First-principles data

Crystal, Symmetry, Case, Method, Result
tetragonal Cs5AuO2Te, P4/mmm, -, hybrid DFT (HSE06), atomic volume 39.3 Å^3/atom
monoclinic InSbSeS2, P2_1/m, -, r²SCAN+rVV10, E_above_hull 123 meV per atom; atomisation energy per atom 3.28 eV/atom; density ρ 4.80 g/cm³; spin-orbit-corrected formation energy per atom -0.412 eV/atom
cubic Rb3NbSe4, I-43m, -, DFT (PBEsol), calculated direct band gap 1.774 eV
Al5P2As2Sb, R3m, at 6 GPa, GFN1-xTB (tight binding), atomic volume 20.5 Å^3/atom